Task: estimate the HSE06 result for Sr2Ca2AsBiO (I4mm, no. 107) ((110) in-plane biaxial strain of +1.5%) (remark: doubtful).
Answer: Im(ñ) at 589 nm 0.210